Simulation summary

| Formula | Symmetry | Theory | Result |
|---|---|---|---|
| C7H14Br2O3 | Pmn2_1, No. 31 | r²SCAN+rVV10 | m*h,∥c 0.73 m_e |
| CoNiPr2O6 | R-3, No. 148 | r²SCAN+U | atomic volume 11 Å³/atom |
| Pt12MnTi3 | P4/mmm, No. 123 | r2SCAN | magnetic moment 0.0 Bohr magnetons per atom |
| SnRu | P2_13, No. 198 | BEEF-vdW | atomic volume 18 Å³/atom |